Formula	Symmetry	Case	Functional	Result
IrCoZnGa	F-43m	-	SCAN+rVV10	formation enthalpy -0.3 eV atom⁻¹
monoclinic As2 Se3	C2/m	dysprosium dopant on an arsenic site (Dy_As), site 4i at 0.3 0 0.86, in the growth that favours it most	r2SCAN+rVV10 with HSE06 band edges	E_f(q = +2, EF = E_VBM) 0.93 eV; E_f(q = 0, EF = E_VBM) 0.51 eV; E_f(q = -2, EF = E_VBM) 2.89 eV